First-principles data

Crystal	Symmetry	Theory	Result
Pd8Mn	I4/mmm	hybrid DFT (HSE06)	cell volume (Z = 2) 269.9 Å³; volume per atom 15.00 Å³
TiNaF4	Fdd2, no. 43	r²SCAN+U	cell volume 629.3 Å³; number of atoms in the cell 48
Cu2NiRh	Pmm2, no. 25	DFT (r2SCAN)	cell volume 47.86 Å³; number of formula units Z 1
RuAgO4	I4_1/a, no. 88	DFT (r2SCAN)	cell volume 310.1 Å³; number of formula units Z 4; volume per atom 12.92 Å³
Al2In2P3As	Amm2, no. 38	PET-OMAD-S (machine-learned potential)	cell volume (16 atoms) 374.2 Å³; volume per atom 23.39 Å³
Sr(OH)F	Cm	r²SCAN+rVV10	cell volume 478.0 Å³; number of formula units Z 10; volume per atom 11.95 Å³
NiMo3B3	Cmcm, no. 63	DFT (r2SCAN)	cell volume (Z = 4) 286.7 Å³
2H-WSe2	-	GFN1-xTB (tight binding)	cell volume (6 atoms) 113.1 Å³
Cu3Ir	Pmmm, no. 47	AM05	cell volume 48.73 Å³; number of atoms in the cell 4
ScRbO2	R-3m, no. 166	DFT-PBEsol	cell volume (hexagonal axes, 12 atoms) 173.2 Å³
MoMnTeO6	P2_12_12, no. 18	r²SCAN+U+rVV10	cell volume (18 atoms) 239.8 Å³; volume per atom 13.32 Å³
WV4C4	I4/m, no. 87	PET-OMAD-S (machine-learned potential)	cell volume 176.8 Å³; number of atoms in the cell 18; volume per atom 9.824 Å³
SnSe	P6_3mc, no. 186	r²SCAN+rVV10+SOC	cell volume 229.8 Å³; number of formula units Z 4
Sr2LiO2Cl	R-3m, no. 166	DFT (r2SCAN)	cell volume (hexagonal axes) 378.4 Å³; number of formula units Z 3
RuCoCaGe2	I-4m2, no. 119	vdW-DF3-opt1	cell volume 168.1 Å³; number of atoms in the cell 10
PtNiAl4	I422	DFT-PBE	cell volume 183.4 Å³; number of formula units Z 2
Cr4NbHf	F-43m, no. 216	DFT-PBEsol	cell volume 333.6 Å³; number of formula units Z 4
Zn2CuAsO6	C2/c, no. 15	DFT (r2SCAN)	cell volume 418.0 Å³; number of formula units Z 4; volume per atom 10.45 Å³
MgCaK2As2	P-4m2, no. 115	DFT-PBEsol	cell volume (Z = 1) 175.0 Å³
RuNiTa2	I4/mmm, no. 139	DFT (r2SCAN)	cell volume (8 atoms) 119.3 Å³
InGaS3	Cmc21	r²SCAN+D3(BJ)-ATM	cell volume 448.4 Å³; number of formula units Z 4
Ta	Im-3m	MACE-MPA-0 (machine-learned potential)	cell volume (2 atoms) 36.55 Å³
BiSn2In5	Pbam, no. 55	DFT (r2SCAN)	cell volume (16 atoms) 464.6 Å³
AuGaHfS4	Imma	r²SCAN+rVV10	cell volume (Z = 4) 582.4 Å³
BiThGeTaO8	I-4, no. 82	DFT (r2SCAN)	cell volume (24 atoms) 313.2 Å³; volume per atom 13.05 Å³
InGaAsBi	R3m, no. 160	DFT (r2SCAN)	cell volume (hexagonal axes) 362.0 Å³; number of formula units Z 3
Pd4V5Nb2Li3	Pmma, no. 51	DFT (r2SCAN)	cell volume (Z = 2) 398.2 Å³
TiSnPb2O6	Imm2, no. 44	PBEsol+U	cell volume 264.0 Å³; number of formula units Z 2
Lu2Si2O7	C2/m, no. 12	DFT (r2SCAN)	cell volume (Z = 2) 277.6 Å³; volume per atom 12.62 Å³
Al3CuAu2Y3	P-62m, no. 189	DFT (r2SCAN)	cell volume (9 atoms) 182.2 Å³; volume per atom 20.24 Å³
TiHfS2Se2	P2/m, no. 10	r²SCAN+D3(BJ)	cell volume 133.4 Å³; number of formula units Z 1; volume per atom 22.24 Å³
LiSbS3	R3c, no. 161	DFT-PBEsol	cell volume (hexagonal axes) 593.0 Å³; number of atoms in the cell 30